Calculated properties

| Crystal | Space group | Theory | Remark | Bulk over shear modulus | Longitudinal sound speed [km/s] | Transverse sound speed [km/s] | Mean sound speed [km/s] | Debye temperature [K] | Minimum lattice thermal conductivity [W/(m K)] |
|---|---|---|---|---|---|---|---|---|---|
| LaPd8P2 | C2/m | r²SCAN | metallic, and in good metals electrons carry most of the heat | 3.09 | 4.69 | 2.23 | 2.51 | 295 | 0.79 |
| tetragonal CrGaO6Sn | P42nm | r2SCAN+U | - | 2.06 | 7.59 | 4.12 | 4.60 | 627 | 1.8 |
| YAgAl3 | I-4m2 | r²SCAN | metallic, and in good metals electrons carry most of the heat | 1.68 | 5.68 | 3.27 | 3.63 | 401 | 0.94 |
| K2H7P3O9 | P-1 | r²SCAN | - | 2.23 | 3.87 | 2.05 | 2.29 | 294 | 0.82 |
| tetragonal BaCuGa6 | P4/mmm | r²SCAN | metallic, and in good metals electrons carry most of the heat | 1.63 | 4.26 | 2.47 | 2.74 | 302 | 0.70 |
| cubic Ca3Rh4Si4 | I-43m | r²SCAN | metallic, and in good metals electrons carry most of the heat | 2.38 | 6.02 | 3.13 | 3.50 | 394 | 0.98 |
| tetragonal Ba2Ge4In3Mg | P-4m2 | r²SCAN | metallic, and in good metals electrons carry most of the heat | 2.66 | 3.51 | 1.75 | 1.97 | 196 | 0.44 |
| orthorhombic Ag5Sr6 | Immm | r²SCAN | metallic, and in good metals electrons carry most of the heat | 2.35 | 2.89 | 1.51 | 1.68 | 157 | 0.32 |
| triclinic F12Fe2Pb3 | P-1 | r2SCAN+U | - | 1.72 | 3.32 | 1.90 | 2.11 | 260 | 0.68 |
| rhombohedral Cu3FeS8 | R-3 | r²SCAN | metallic, and in good metals electrons carry most of the heat | 1.79 | 6.25 | 3.54 | 3.94 | 472 | 1.2 |
| tetragonal CGe2V2Y2 | I4/mmm | r²SCAN | metallic, and in good metals electrons carry most of the heat | 1.34 | 6.05 | 3.70 | 4.08 | 467 | 1.1 |
| Ruddlesden-Popper O4Sr2Ti | - | r²SCAN | - | 1.69 | 7.05 | 4.06 | 4.51 | 562 | 1.5 |
| tetragonal Ta4W3 | I4/mmm | r²SCAN | metallic, and in good metals electrons carry most of the heat | 3.20 | 4.40 | 2.07 | 2.33 | 269 | 0.72 |
| triclinic C10H5F3N4S | P-1 | r2SCAN+rVV10 | - | 2.06 | 3.63 | 1.97 | 2.19 | 297 | 0.87 |
| cubic AuCoV6 | Pm-3 | r²SCAN | metallic, and in good metals electrons carry most of the heat | 1.84 | 5.90 | 3.31 | 3.69 | 462 | 1.2 |
| trigonal IrMnO6Sr | P312 | r2SCAN+U | - | 2.29 | 5.35 | 2.81 | 3.15 | 395 | 1.1 |
| monoclinic AsS2Sc6Se3 | C2/m | r²SCAN | metallic, and in good metals electrons carry most of the heat | 1.71 | 5.99 | 3.44 | 3.82 | 422 | 0.99 |
| SnW2O8 | P2/c | r²SCAN | - | 1.98 | 5.12 | 2.82 | 3.14 | 405 | 1.1 |
| tetragonal Au2Pd5Te | I4/mmm | r²SCAN | metallic, and in good metals electrons carry most of the heat | 5.70 | 3.82 | 1.44 | 1.64 | 192 | 0.58 |
| tetragonal BiHfSn | P4/nmm | r2SCAN+rVV10 | metallic, and in good metals electrons carry most of the heat | 1.66 | 3.80 | 2.20 | 2.44 | 250 | 0.54 |
| rhombohedral NiPt3Se8 | R-3m | r2SCAN+rVV10 | metallic, and in good metals electrons carry most of the heat | 2.08 | 2.94 | 1.59 | 1.77 | 189 | 0.44 |
| Cu(C3H4O3N)2·2H2O | P-1 | r2SCAN+rVV10 | - | 2.14 | 3.97 | 2.13 | 2.38 | 347 | 1.1 |
| tetragonal NiRh3Ti8 | P4/mmm | r²SCAN | metallic, and in good metals electrons carry most of the heat | 2.01 | 6.36 | 3.48 | 3.88 | 468 | 1.2 |
| monoclinic O12P3TiVZn | Cc | r2SCAN+U | - | 2.80 | 7.93 | 3.90 | 4.38 | 568 | 1.7 |